Bi5CaY4 [Immm, #71], (001) facet, top layer CaBi, then Y by r2SCAN+rVV10 => work function 4.38 eV
CoPt, (10-10) film, about 9 Å thick, with Pd for the outermost Pt by GGA-PBEsol => work function 5.20 eV
Mg5Rh6Sb [Immm, #71], (101) facet by r²SCAN => work function 4.00 eV
HfNiZn5 [P4/mmm, #123], (100) facet, top layer 3 Zn, then HfNiZn2 by r²SCAN => work function 3.93 eV